La2Pt4GaSi3 (space group P-4m2) by r²SCAN => states at the Fermi level 0.48 per eV per atom
tetragonal Ir4Co5 (space group I4/mmm), (110) face, 11.0 Å film by HSE => density of states within about 0.2 eV of the Fermi level 0.452 states/eV per atom, spin polarisation near the Fermi level 3.75 %, largest spin moment on one atom 2.197 μB
tetragonal Rb2KHTe (space group P4/mmm) by r2SCAN+rVV10 => distance to the next valence band 0.05 eV
Ti2Ta2AgCu5 (space group P4mm) by r²SCAN => lattice constant a 3.213 Å, lattice constant c 14.10 Å, density 10.07 g/cm³, mean distance to the nearest neighbour 2.631 Å
trigonal Hf3Co8Au (space group P3m1) by r²SCAN => net magnetic moment 0.88 μB per atom
Ca2LaYSe4 (space group P2/m) by r2SCAN+rVV10 => wavelength (dip in reflectance) 500 nm, reflectance (dip in reflectance) 9 %
tetragonal Sr2BiCoO6 (space group I4/m) by HSE => sizes of the largest moments within atomic spheres (Co) 3.03 μB, sizes of the largest moments within atomic spheres (O) 0.12 μB
tetragonal V4MoMn5 (space group P4/mmm) by r²SCAN => wavelength (dip in reflectance) 520 nm, reflectance (dip in reflectance) 46 %